Simulation summary

compound; space group; method; result
TiZn13; C2/m; r²SCAN; (ρλ)_max (worst transport axis) 20.7 ×10⁻¹⁶ Ω m²
ordered CeI₁.₅Cl₁.₅; P-6; HSE06; computed band gap 3.67 eV